First-principles data

Within PBEsol, V4Rh5 (I4/mmm) is found to have a calculated band gap of 0.00 eV.
The (111) surface of PdIn2 (Fm-3m) (18.3 Å film) was studied in HSE06, where its calculated band gap equals 0.00 eV.
Fe3Ru4Si (I4/mmm) was studied in HISS, where its calculated band gap equals 0.00 eV.
Within r2SCAN, rhombohedral MgSc2SnO6 (R3, No. 146) is found to have a calculated band gap of 4.55 eV.
Within r2SCANh, Ba4Ni3O9 (P321) is found to have a calculated band gap of 2.30 eV.
tetragonal La4Cu3Sb8 (I-42m, No. 121) was studied in r2SCAN+rVV10, where its calculated band gap equals 0.00 eV.
Within HSE06, orthorhombic RbMoF6 (Immm, No. 71) is found to have a calculated band gap of 2.23 eV.
orthorhombic Sn2GeSiO8 (Cmmm, No. 65) was studied in PBEsol, where its calculated band gap equals 1.43 eV.
Within HSE06, trigonal Na2SrSeS (P3m1, No. 156) (3:3 superlattice) is found to have a calculated band gap of 3.41 eV.
Rb2TeO4 (I4/mmm) was studied in HSE12, where its calculated band gap equals 3.21 eV.
FeRuSi2 (Pmma) was studied in HSE06, where its calculated band gap equals 0.00 eV.
V6SnSb (Pm-3) was studied in r2SCAN, where its calculated band gap equals 0.00 eV.
Within r2SCAN+U, monoclinic MgNiZrO4 (P2_1/c, No. 14) is found to have a calculated band gap of 3.83 eV.
trigonal BaGeTeO6 (P312, No. 149) was studied in HSE06, where its calculated band gap equals 5.12 eV.
Within HSE06, tetragonal RbTlUO4 (I4mm, No. 107) is found to have a calculated band gap of 3.74 eV.
orthorhombic holmium tritelluride (Cmcm, No. 63) was studied in HSE06 (remark: 4f levels left out), where its calculated band gap equals 0.00 eV.